DFT (r2SCAN) predicts that CoRh₂Ir (Cm, #8) has an average Bader volume of Co of 10.2 Å^3, an average Bader volume of Rh of 13.8 Å^3 and an average Bader volume of Ir of 15.4 Å^3.